DFT results

Ti3Hf2S2 [C2/m], double counting: fixed, kelvin: 600 by PBEsol+DMFT at 600 K with a fixed double counting -> magnetic-ion contribution to the states at the poorer edge of the DMFT gap (0 if there is no gap or a wide band sets it) 0.0 %
Co3MnC [Pm-3m], double counting: fixed, kelvin: 600 by PBEsol+DMFT at 600 K with a fixed double counting -> magnetic-ion contribution to the states at the poorer edge of the DMFT gap (0 if there is no gap or a wide band sets it) 0.0 %